rhombohedral O6VY3 (R-3, #148), (11-20) surface, outermost layer O, subsurface Y and O, from the bulk band edges
functional: r2SCAN+U
surface electron affinity (EA): 1.92 eV

hexagonal LaNiSb (P6_3/mmc, #194), (11-20) surface, 4.4 Å film
functional: DFT-r2SCAN
surface electron affinity (EA): 3.57 eV

monoclinic IrK2Na2O4 (P2_1/c, #14), (010) surface, outermost layer 2 O, subsurface 2 Na, from the bulk band edges
functional: DFT-r2SCAN
surface electron affinity (EA): 2.46 eV

orthorhombic Au2CsP (Cmcm, #63), (110) surface, 8.7 Å film
functional: GAM
surface electron affinity (EA): 2.74 eV

orthorhombic Po2Rb3Se2Ta (Fmm2, #42), (110) surface, 21.2 Å film
functional: DFT-HSE06
surface electron affinity (EA): 3.00 eV

hexagonal MoSe16W7 (P-6m2, #187), (0001) surface, outermost layer 4 Se, subsurface 4 W, from the bulk band edges
functional: DFT-HSE06
surface electron affinity (EA): 3.73 eV

orthorhombic CdCsDyTe3 (Cmcm, #63), (010) surface, outermost layer a half layer of Cs, subsurface 2 Te, from the bulk band edges
functional: DFT-HSE06
remark: 4f levels left out
surface electron affinity (EA): 0.86 eV

AsO6SbU, sheet, +1% biaxial strain in its plane
functional: MGGAC
remark: doubtful
electron affinity (EA): 4.82 eV

rhombohedral Bi6IrO12 (R-3, #148), (10-11) surface, outermost layer a half layer of BiO, subsurface a half layer of O, a half layer of O, a half layer of BiO and BiO, from the bulk band edges
functional: DFT-r2SCAN
surface electron affinity (EA): 4.48 eV

trigonal barium zincate (P3_121, #152), (01-12) surface, outermost layer O, subsurface O and Zn, from the bulk band edges
functional: DFT-HSE06
surface electron affinity (EA): 1.90 eV

orthorhombic In2P4Sr3 (Pnnm, #58), (010) surface, outermost layer Sr, subsurface P, from the bulk band edges
functional: r2SCAN+rVV10
surface electron affinity (EA): 1.96 eV

Ba2MgS2I2 (I4/mmm), (100) surface, 9.9 Å film
functional: r2SCAN+rVV10+SOC
surface electron affinity (EA): 2.22 eV

beta-strontium cyanamide (R-3m, #166), (01-12) surface, outermost layer N, subsurface SrC, from the bulk band edges
functional: DFT-r2SCAN
surface electron affinity (EA): 1.10 eV

tetragonal Li2MgO4Ti (I-4m2, #119), (100) surface, 10.1 Å film
functional: HSEsol
surface electron affinity (EA): 3.16 eV

monoclinic AlMgO5P (P2_1/c, #14), (110) surface, outermost layer O, subsurface O, O and P, from the bulk band edges
functional: DFT-r2SCAN
surface electron affinity (EA): 4.39 eV

GeP, sheet, two layers, parallel, P over P
functional: HSE06+D3
electron affinity (EA): 4.22 eV

MgZnSi2As4 (I-4), (001) surface, ending in half a plane of MgSi over 2 As, from the bulk band edges
functional: DFT-r2SCAN
surface electron affinity (EA): 3.03 eV

alpha-hafnium tungstate, (100) surface, outermost layer 2 O, subsurface O and W, from the bulk band edges
functional: DFT-HSE06
surface electron affinity (EA): 4.72 eV

cubic CrF6Sc (Fm-3m, #225), (100) surface, outermost layer F, subsurface ScCrF4, from the bulk band edges
functional: DFT-HSE06
surface electron affinity (EA): 4.69 eV

tetragonal Ag3Cl4Li (I-42m, #121), (100) surface, 14.5 Å film
functional: DFT-PBEsol
surface electron affinity (EA): 5.33 eV

monoclinic GaIn7O12 (C2/c, #15), (110) surface, outermost layer InO3, subsurface 2 In, from the bulk band edges
functional: DFT-HSE06
surface electron affinity (EA): 4.21 eV

Bi2Pt2O7 (Fd-3m), (100) surface, ending in half a plane of Bi2Pt2 over O, from the bulk band edges
functional: DFT-HSE06
surface electron affinity (EA): 3.03 eV

monoclinic manganese(III) hydrogen pyrophosphate (P2_1/c, #14), (001) surface, outermost layer Mn, subsurface HO4, from the bulk band edges
functional: r2SCAN+U
surface electron affinity (EA): 5.90 eV

orthorhombic CsCuSe3U (Cmcm, #63), (010) surface, outermost layer Cs, subsurface 2 Se, from the bulk band edges
functional: DFT-HSE06
surface electron affinity (EA): 1.08 eV